Measurements on LiCl (Fm-3m) find a = 5.132 Å (rock salt, X-ray diffraction). According to LAK, rock-salt lithium chloride has a cell parameter a of 5.139 angstrom.